Simulation summary

Task: estimate the r²SCAN result for PtCu in Pm-3m.
Answer: volume of the conventional unit cell 26.78 Å³ and number of formula units Z 1

Task: estimate the r²SCAN result for Mg2Ta2O7 in C2/m.
Answer: unit cell volume (Z = 2) 297.5 Å³

Q: What does r²SCAN give for dititanium nitride in P4/nmm?
A: The cell volume is 73.14 Å³ and the number of atoms in the cell is 6.

Q: What does GGA-PBE give for MnPC in Pmm2?
A: The unit cell volume is 64.26 Å³ and the number of formula units Z is 2.